Simulation summary

δ-GaSe
functional: vdW-DF-C09
cell volume V: 390.6 Å³
number of formula units Z: 8

dolerophanite (Cu₂O(SO₄))
functional: r2SCAN0
cell volume V (Z = 4): 377.9 Å³

KGaPH (space group P3m1)
functional: r2SCAN
cell volume V (4 atoms): 79.64 Å³
volume per atom: 19.91 Å³

LaAlO₃ (space group Imma)
functional: PET-OMAD-S+D3(BJ) (machine-learned potential)
cell volume V: 214.9 Å³
number of formula units Z: 4

ScAgSSe (space group Cm)
functional: PBEsol
cell volume V: 158.5 Å³
number of atoms in the cell: 8

CuAuGa2Se4 (space group I-42m)
functional: r2SCAN
cell volume V (16 atoms): 370.4 Å³

GaAlB₂As₄ (space group Pmm2)
functional: SevenNet-l3i5 (machine-learned potential)
remark: doubtful: it relaxed to a cell whose proportions differ from the given one's by over 8%
cell volume V: 153.1 Å³
number of atoms in the cell: 8

Li₂MgHfSe₄ (space group P2/m)
functional: r2SCAN
cell volume V: 164.0 Å³
number of formula units Z: 1
volume per atom: 20.50 Å³